{"compound": "tetragonal RuReW5Ta3", "space_group": "No. 99", "method": "DFT (PBE)", "mass density [g/cm3]": 17.77, "decomposition energy (negative if stable) [meV/atom]": 33, "E_coh [eV per atom]": 8.26, "density of states at the Fermi level [per eV per atom]": 0.61}
{"compound": "rhombohedral Cd2SI2", "space_group": "No. 166", "method": "r2SCAN+rVV10", "net magnetic moment μ [μB/atom]": 0.00}
{"compound": "CsCaCo4P4", "space_group": "P4/mmm", "method": "r2SCAN meta-GGA", "remark": "the magnetic order is undecided", "highest magnetic moment on any atom [μB]": 0.46, "μ0M [T]": 0.11, "abs((N_↑ − N_↓)/(N_↑ + N_↓)) at EF [%]": 20, "energy of the lowest non-ferromagnetic order relative to the ferromagnetic state [meV per magnetic atom]": 0.0}
{"compound": "cubic arsenic anhydride (As2O5)", "space_group": "No. 199", "method": "r2SCAN+U", "net magnetic moment μ [μB/atom]": 0.00}
{"compound": "trigonal GeSSe", "space_group": "No. 156", "system": "uniaxial strain ∥ [0001]: -1%", "method": "DFT-LDA", "atomic volume [Å3/atom]": 19.9}
{"compound": "tetragonal bismuth(III) oxychloride", "space_group": "No. 129", "method": "HSE06 hybrid DFT", "theoretical smallest direct band-gap energy Eg,dir [eV]": 4.12, "experimental value": "smallest direct gap 3.5 eV (298 K, optical absorption)"}
{"compound": "orthorhombic AlSc2N3", "space_group": "No. 44", "method": "DFT (PBEsol)", "minimum optical phonon frequency ω_min at the Γ point (imaginary modes negative) [cm^-1]": 174.1, "mean high-frequency relative permittivity": 6.256, "orientationally averaged refractive index in the long-wavelength limit": 2.501}
{"compound": "tetragonal Pd2SrSi2", "space_group": "No. 139", "method": "PBEsol, Reuss's bound at 300 K", "PBEsol-calculated K_Reuss at 300 K [GPa]": 97}
{"compound": "rhombohedral SnRa3S4", "space_group": "No. 160", "method": "r2SCAN+rVV10", "hole effective mass in the heaviest direction [mₑ]": 0.73, "splitting between the top two valence bands at the VBM [eV]": 1.90, "smallest splitting between the lowest and next conduction bands near the conduction band minimum [eV]": 0.00, "smallest energy separation to the next band among states near the valence band maximum [eV]": 1.73}
{"compound": "TlIn(BO3)2", "space_group": "R-3", "system": "temperature: 300, carriers: electrons, doping: 19", "method": "r2SCAN's bands with HSE06's correction to the gap (with spin-orbit coupling)", "theoretical Eg^SOC [eV]": 3.28}
{"compound": "tetragonal Al2Pt2Lu", "space_group": "No. 139", "method": "r2SCAN, from the optical spectrum", "free-carrier plasma energy [eV]": 6.42}
{"compound": "cubic PtYAs", "space_group": "No. 216", "method": "TASK", "theoretical energy gap [eV]": 0.00}
{"compound": "tetragonal GaIn3N4", "space_group": "No. 115", "method": "DFT (PBEsol)", "mass density [g/cm3]": 6.782, "average nearest-neighbor distance ⟨dNN⟩ [Å]": 2.088, "unit cell dimension a [Å]": 3.429, "c-axis lattice parameter [Å]": 9.791, "⟨d⟩ from the N site to its 4 NNs [Å]": 2.109}
{"compound": "rock-salt SrS", "space_group": "Fm-3m", "method": "GW (G0W0 from PBE)", "theoretical direct gap Eg,dir [eV]": 4.474, "experimental value": "smallest direct gap 4.83 eV (NaCl structure, 2 K, at X)"}
{"compound": "vacancy-ordered double perovskite rubidium hexachlorostannate(IV)", "method": "DFT (PBE)", "remark": "doubtful", "reciprocal of the direction-averaged inverse hole effective mass [mₑ]": 1.554}
{"compound": "tetragonal ScSr2HO3", "space_group": "No. 107", "method": "r2SCAN meta-GGA", "mass density [g/cm3]": 4.26, "decomposition energy (negative if stable) [meV/atom]": 10, "E_coh [eV per atom]": 5.45}
{"compound": "monoclinic Pt3Ni", "space_group": "No. 12", "method": "DFT (PBEsol)", "net magnetic moment μ [μB/atom]": 0.31}
{"compound": "orthorhombic LuTe2", "space_group": "No. 71", "method": "r2SCAN+rVV10", "spectral width of the transparent region above the lowest plasmon frequency [eV]": 0.00, "width of the energy window where the principal components of Re ε differ in sign [eV]": 1.63, "chroma C*": 13, "CIELAB L*": 63, "CIELAB a*": 10, "b* color value (+ yellow, − blue)": 8}
{"compound": "cubic potassium tetrahydridoborate", "space_group": "No. 216", "method": "the Bethe-Salpeter equation (on r2SCAN's bands)", "S1 exciton binding energy (BSE) [eV]": 1.643, "energy offset ΔE of the lowest optically bright exciton from the lowest singlet state [meV]": 238, "total oscillator strength of the first bright excitonic transition [per nm³]": 24.51, "lowest bright exciton oscillator strength for optimally polarised light [per nm³]": 24.5}
{"compound": "La2MoO6", "space_group": "Fm-3m", "method": "DFT (PBE)", "net magnetic moment μ [μB/atom]": 0.00}
{"compound": "hexagonal diamond elemental silicon", "method": "DFT (PBE)", "remark": "doubtful", "mean coefficient of linear thermal expansion at T = 300 K [10⁻⁶/K]": 2.533, "experimental value": "Si (phase not stated): linear thermal expansion coefficient 2.6 10⁻⁶/K (substrate, simulation input)"}
{"compound": "monoclinic CdNa2O2", "space_group": "No. 9", "method": "HSE06 hybrid DFT", "atomic volume [Å3/atom]": 14.9}
{"compound": "NbSiAs", "space_group": "P4/nmm", "method": "r2SCAN+rVV10", "mass density [g/cm3]": 6.74, "decomposition energy (negative if stable) [meV/atom]": -74, "E_coh [eV per atom]": 5.56, "density of states at the Fermi level [per eV per atom]": 0.18}
{"compound": "Sc2NiSi2", "space_group": "Immm", "method": "r2SCAN meta-GGA", "shear elastic modulus [GPa]": 83, "Young's modulus E [GPa]": 203}